Crystal & Space group & Theory & Result \\
\hline
Sr2Ir4CuSb3 & P-4m2 & SevenNet-l3i5 (machine-learned potential) & lowest zone-centre optic mode frequency (negative when imaginary) 43.74 cm^-1 \\
Zr3Ir2PdZn3 & P-62m & DFT-r2SCAN & Zr-4d N(EF) per eV per Zr atom 0.99; Ir-5d N(EF) per eV per Ir atom 0.37; Pd-4d N(EF) per eV per Pd atom 0.15; Zn-3d N(EF) per eV per Zn atom 0.011 \\